Q: What does DFT (r2SCAN) give for the neutral point defect V$_\text{Ru}$ in monoclinic RhRuS$_{4}$ [P2$_{1}$/c, #14] (Ru-rich growth conditions)?
A: The formation energy without structural relaxation is 1.51 eV and the change in total magnetic moment is 0.0 μ_B.